At the r²SCAN level, the Ca-Au-Ga compound CaAu2Ga [R-3m] shows an absorptive part of the interband relative permittivity at 0.5 eV of 43, an absorptive part of the interband relative permittivity at 0.75 eV of 25, an absorptive part of the interband relative permittivity at 1 eV of 14, an absorptive part of the interband relative permittivity at 1.25 eV of 9.3, an absorptive part of the interband relative permittivity at 1.5 eV of 12 and an absorptive part of the interband relative permittivity at 2 eV of 5.8.
At the r²SCAN level, LaMgPd [P-62m] shows an absorptive part of the interband relative permittivity at 0.5 eV of 94, an absorptive part of the interband relative permittivity at 0.75 eV of 53, an absorptive part of the interband relative permittivity at 1 eV of 33, an absorptive part of the interband relative permittivity at 1.25 eV of 22, an absorptive part of the interband relative permittivity at 1.5 eV of 23 and an absorptive part of the interband relative permittivity at 2 eV of 13.